Computed values

Within r2SCAN, ordered Ge0.0625Si0.9375 (P-1) is found to have a C11 of 176 GPa, a C12 of 54.2 GPa, a C13 of 56.5 GPa, a C22 of 196 GPa, a C23 of 36.1 GPa and a C33 of 194 GPa. NbPdS2 (P6_3/mmc) was studied in r2SCAN, where its C11 equals 156 GPa, its C12 equals 49.3 GPa, its C13 equals 78.6 GPa, its C33 equals 415 GPa and its C44 equals 24.1 GPa. Within r2SCAN+U, MnH2P2O7 (C2/c) is found to have a C11 of 132 GPa, a C12 of 42.5 GPa, a C13 of 51.1 GPa, a C22 of 120 GPa, a C23 of 39.2 GPa and a C33 of 77.3 GPa. PbFeO4 (P2/c) was studied in r2SCAN+U, where its C44 equals 48.4 GPa, its C55 equals 69.7 GPa, its C66 equals 76.6 GPa, its C15 equals 14.9 GPa, its C25 equals -15.5 GPa and its C35 equals 1.9 GPa. Within r2SCAN, SrNb2O3(PO4)2 (R-3m) is found to have a C11 of 214 GPa, a C12 of 80.8 GPa, a C13 of 45.5 GPa, a C33 of 117 GPa, a C44 of 54.1 GPa and a C14 of 21.3 GPa. SrAg2GeSe2S2 (C2) was studied in r2SCAN, where its C44 equals 16.3 GPa, its C55 equals 19.7 GPa, its C66 equals 18.7 GPa, its C15 equals -12.5 GPa, its C25 equals -5.0 GPa and its C35 equals -11.9 GPa. Within r2SCAN+rVV10, ordered Bi2Te2.5S0.5 (Cm) is found to have a C46 of 9.2 GPa. Within r2SCAN, Nd3OsO7 (Cmcm) is found to have a C11 of 284 GPa, a C12 of 110 GPa, a C13 of 124 GPa, a C22 of 184 GPa, a C23 of 50.6 GPa and a C33 of 288 GPa. PdAg4Zn5 (P4/mmm) was studied in r2SCAN, where its C11 equals 121 GPa, its C12 equals 113 GPa, its C13 equals 112 GPa, its C33 equals 118 GPa, its C44 equals 64.0 GPa and its C66 equals 66.5 GPa. GdTiO3Cl (C2/m) was studied in r2SCAN, where its C46 equals 4.5 GPa. Within r2SCAN+U, iron(II) oxide (C2/m) is found to have a C46 of -9.6 GPa. Within r2SCAN, SrZn2Ge2 (I4/mmm) is found to have a C11 of 74.0 GPa, a C12 of 52.6 GPa, a C13 of 50.9 GPa, a C33 of 97.0 GPa, a C44 of 31.8 GPa and a C66 of 28.7 GPa.